Calculated properties

Within DFT-r2SCAN, Bi2Ge2O7 (space group C2/m) is found to have a conventional cell volume (Z = 2) of 324.5 Å³ and a volume per atom of 14.75 Å³.
rock salt HfN was studied in BLYP, where its cell volume V (Z = 4) equals 96.93 Å³.
TaIr3Si2 (space group P4/mmm, no. 123) was studied in r²SCAN+D3(BJ), where its cell volume V equals 82.30 Å³ and its number of atoms in the cell equals 6.
Within SCAN+rVV10, TaRuSb (space group F-43m) is found to have a cell volume (12 atoms) of 228.0 Å³.
SiWO4 (space group Cmmm, no. 65) was studied in PET-OMAD-S (machine-learned potential), where its conventional cell volume (12 atoms) equals 112.6 Å³.
Within r²SCAN+rVV10, Hf2PNSe (space group P-3m1) is found to have a volume of the unit cell (10 atoms) of 189.0 Å³ and a volume per atom of 18.90 Å³.
Ba4Se2STe (space group Pmmm) was studied in DFT-r2SCAN, where its unit-cell volume equals 301.0 Å³, its number of formula units Z equals 1 and its volume per atom equals 37.62 Å³.
Within DFT-HSE06, La2PtAl (space group Amm2, no. 38) is found to have a unit-cell volume (8 atoms) of 218.0 Å³.